First-principles data

r²SCAN gives hexagonal Pd<sub>2</sub>As an interband contribution to ε<sub>2</sub> at 0.5 eV of 83, an interband contribution to ε<sub>2</sub> at 0.75 eV of 36, an interband contribution to ε<sub>2</sub> at 1 eV of 22, an interband contribution to ε<sub>2</sub> at 1.25 eV of 19, an interband contribution to ε<sub>2</sub> at 1.5 eV of 26 and an interband contribution to ε<sub>2</sub> at 2 eV of 20.

r²SCAN predicts that La5Y3S8 (R-3m) has an interband contribution to ε<sub>2</sub> at 0.5 eV of 22, an interband contribution to ε<sub>2</sub> at 0.75 eV of 7.1, an interband contribution to ε<sub>2</sub> at 1 eV of 3.5, an interband contribution to ε<sub>2</sub> at 1.25 eV of 2.2, an interband contribution to ε<sub>2</sub> at 1.5 eV of 1.8 and an interband contribution to ε<sub>2</sub> at 2 eV of 2.0.